Simulation summary

Ba6GeN2Te [P-6m2, #187] by PET-MAD-S 1.6 (machine-learned potential) → volume of the conventional unit cell 324.8 Å³, number of formula units Z 1
CdZnTe2 [R3m] by Stillinger-Weber (force field) → volume of the conventional unit cell (hexagonal axes) 372.2 Å³, number of atoms in the cell 12, volume per atom 31.02 Å³
HgSbAsO6 [P312] by r2SCAN → volume of the conventional unit cell 112.0 Å³, number of formula units Z 1, volume per atom 12.44 Å³
CrThS3 [Pnma, #62] by PBEsol → volume of the conventional unit cell 379.4 Å³, number of atoms in the cell 20, volume per atom 18.97 Å³